Simulation summary

tetragonal WTa2 in I4/mmm, tetragonal, (0 0 1) slab, top layer Ta, then W by r2SCAN meta-GGA => mean in-plane tensile surface stress 1.7 N/m
tetragonal Cu2LaSb2O4Te2 in I4/mmm, tetragonal by r2SCAN+rVV10 => shear modulus 34.5 GPa, Young's modulus 87.6 GPa, Poisson's ratio 0.27, calculated density 6.91 g cm⁻³, bulk modulus under hydrostatic loading 59.8 GPa, A^U 0.74
tetragonal CuCrTi2 in P4/mmm, tetragonal by r2SCAN meta-GGA => Ti 3d contribution to N(E_F) in states per eV per Ti atom 0.93, Cr 3d contribution to N(E_F) in states per eV per Cr atom 0.77, Cu 3d contribution to N(E_F) in states per eV per Cu atom 0.18
hexagonal GeO2, germanium–oxygen divacancy (V_Ge–V_O) by PBE0 (remark: the host may rearrange around v_Ge–v_O(0); v_Ge–v_O(0) may not be converged; v_Ge–v_O can rearrange into a lower defect) => (+1/0) defect level above the top of the valence band 2.47 eV, (0/−2) defect level above the top of the valence band 4.26 eV
triclinic MgIn2B2O6 in P-1, triclinic by r2SCAN meta-GGA => bulk modulus K 93 GPa
CrSb2S6 in C2/m by r2SCAN+rVV10 => exfoliation energy per unit area 18.4 meV Å⁻², exfoliation energy 69 meV/atom, monolayer DOS at E_F 0.40 per eV per atom, work function of the layer 5.55 eV, monolayer thickness t (top to bottom atomic plane) 3.00 Å
Dy4B6O15 in C2/c by HSE06 hybrid DFT (remark: 4f levels left out) => calculated bandgap 7.21 eV
C3H11NO7P2Zn in P-1 by r2SCAN+rVV10 => shear modulus 13.9 GPa, Young's modulus 36.1 GPa, Poisson's ratio 0.30, calculated density 2.24 g cm⁻³, bulk modulus under hydrostatic loading 29.5 GPa, A^U 1.5
pyrite-type PdAs2 by r2SCAN with the coupling to phonons => electronic specific heat coefficient γ calculated with r2SCAN 1.14 mJ/(mol K²)
monoclinic ordered Cd0.5Zn0.5Te in Cm, monoclinic by r2SCAN+SOC => intrinsic conductivity normalised by the relaxation time τ at 600 K 2.4e-05 ×10¹⁸ per Ω m s, intrinsic conductivity normalised by the relaxation time τ at 900 K 0.0022 ×10¹⁸ per Ω m s
monoclinic ScCu2YTe4 in P2/m, monoclinic by r2SCAN+rVV10 => maximum acousto-optical figure of merit n⁶p²/(ρv³) for longitudinal sound waves 150.79 10⁻¹⁵ s³/kg, largest Brillouin scattering figure of merit n⁷p²/ρv 8204.5 10⁻⁹ m² s/kg, orientation-averaged dn/dp 42.22 10⁻³ per GPa, maximum stress-optic coefficient 50.86 per TPa
alpha-Zr5Si4 by DFT (PBEsol) => bulk modulus K 144 GPa